First-principles data

At the PET-MAD-S 1.6+D3(BJ) (machine-learned potential) level, SrGeF (C2/m) shows a conventional cell volume of 245.7 Å³ and a number of formula units Z of 4.
According to vdW-DF3-opt2, Ti$_{4}$NiZn (P4/mmm) has a conventional cell volume (6 atoms) of 90.34 Å³ and a volume per atom of 15.06 Å³.
According to DFT-r2SCAN, MgCu2 (Fd-3m) has a conventional cell volume of 336.7 Å³ and a number of atoms in the cell of 24.
According to vdW-DF-cx, Sc$_{2}$H$_{3}$Br$_{3}$ (R32) has a conventional cell volume (hexagonal axes, Z = 3) of 383.1 Å³.
At the r2SCAN+U level, Mg$_{2}$CoMo$_{2}$O$_{5}$ (C2/m) shows a conventional cell volume of 406.8 Å³ and a number of formula units Z of 4.
At the DFT-r2SCAN level, BaSr(ClO$_{4}$)Cl$_{3}$ (Pmn2$_{1}$) shows a conventional cell volume of 416.4 Å³ and a number of formula units Z of 2.
According to DFT-PBE, PtCuBe2 (Fm-3m) has a conventional cell volume (16 atoms) of 172.5 Å³ and a volume per atom of 10.78 Å³.
At the PET-OMat-S+D3(BJ) (machine-learned potential) level, YLiSe2 (P-3m1) shows a conventional cell volume (Z = 1) of 88.52 Å³ and a volume per atom of 22.13 Å³.